First-principles data

Task: estimate the r²SCAN result for Zn3SbI3 in Pmn21.
Answer: atomic volume 34 Å³/atom

Task: estimate the r2SCAN+rVV10 result for the fcc Au(100)/orthorhombic PbZrO<sub>3</sub>(001) interface (remark: this method failed a lab check: work of separation).
Answer: work of separation W<sub>sep</sub> 1.12 J/m²

Q: What does r²SCAN give for TlAcO3 in P21/m?
A: The valence-band separation E<sub>v1</sub> − E<sub>v2</sub> is 0.03 eV.

Q: What does r2SCAN+rVV10 give for the cubic Fe(110)/6H SiC(0001)B interface?
A: The shortest film–substrate distance is 1.93 Å and the potential step due to the interface dipole is -0.54 eV.

Task: estimate the vdW-DF-C09 result for Hf1 O3 Zn1 in R3c.
Answer: electron effective mass m* 0.39 mₑ

Task: estimate the r²SCAN result for Au1 Cu3 in Pmmn.
Answer: copper 3d density of states at the Fermi energy per eV per copper atom 0.096 and gold 5d density of states at the Fermi energy per eV per gold atom 0.079

Task: estimate the r2SCAN+U result for LiMnCl3 in R-3.
Answer: electron effective mass m* 4.10 mₑ

Q: What does PET-MAD-S 1.6+D3(BJ) (machine-learned potential) give for Ca2 N1 Sb1 Sr1 in P4/mmm?
A: The formation energy from the elements is -1.3 eV atom⁻¹.

Q: What does r²SCAN give for CaPaV2O8 in I-4m2?
A: The first-neighbor distance r(V–O) is 1.71 Å, the first-neighbor distance r(Pa–O) is 2.23 Å and the first-neighbor distance r(Ca–O) is 2.33 Å.

Task: estimate the r2SCAN+rVV10 result for amorphous silicon aluminum oxynitride (Al/(Si+Al) = 0.05, N/(N+O) = 0.52) (remark: a learned potential made the glass).
Answer: minimum thermal conductivity κ<sub>min</sub> at 300 K from the Cahill model 1.4 W/m-K, high-temperature minimum thermal conductivity (Cahill model) 1.9 W/m-K, longitudinal acoustic velocity 8.41 km/s and shear-wave velocity V<sub>S</sub> 4.93 km/s

Task: estimate the r²SCAN result for BaAg4Si2 in Cmmm.
Answer: barium 5d density of states at the Fermi energy per eV per barium atom 0.59, silver 4d density of states at the Fermi energy per eV per silver atom 0.058 and silicon 3p density of states at the Fermi energy per eV per silicon atom 0.53

Task: estimate the r²SCAN result for Al4 Co1 La1 Si2 in P4/mmm.
Answer: formation energy from the elements -0.5 eV atom⁻¹

Task: estimate the r2SCAN+rVV10 result for C12H14N2OS in P-1.
Answer: n(N 2p) per atom summed over filled states 3.5, N 2p-band center vs. VBM (occupied states) -4.93 eV, n(S 3p) per atom summed over filled states 3.9 and S 3p-band center vs. VBM (occupied states) -3.15 eV

Task: estimate the r2SCAN+rVV10 result for the (01-12) surface of HgSb2 in P-3m1 (remark: perhaps lowered by a distortion).
Answer: γ<sub>surf</sub> 0.5 J/m²

Q: What does r2SCAN+U+rVV10 give for I5 Ni1 Rb2 in I4mm?
A: The spin polarization of the current is 99 %.

Task: estimate the r2SCAN+rVV10 result for Ca2 Ce1 Cl8 in C2/m.
Answer: electric field gradient V<sub>zz</sub> at Ca -1.75 ×10²¹ V/m², asymmetry parameter of the electric field gradient at Ca 0.88, size of the Ca NMR quadrupolar coupling C<sub>Q</sub> 1.73 MHz, maximum calcium nuclear quadrupole resonance (NQR) frequency 0.340 MHz, electric field gradient V<sub>zz</sub> at Ce 8.14 ×10²¹ V/m² and asymmetry parameter of the electric field gradient at Ce 0.96